* Ba3AsN (P63/mmc): r2SCAN+rVV10 formation energy from the elements -1.07 eV per atom
* cubic beryllium zinc selenide BeZn3Se4 (P-43m, #215): WC (remark: doubtful: it includes the strain energy of another functional's geometry) formation energy from the elements -0.69 eV per atom
* Na2ZnGeTe4 (I-4): PET-OMat-S (machine-learned potential) formation energy from the elements -0.50 eV per atom
* tetragonal intermetallic Ca5Pb4Al (P4/mmm, #123): HSE06 formation energy from the elements -0.49 eV per atom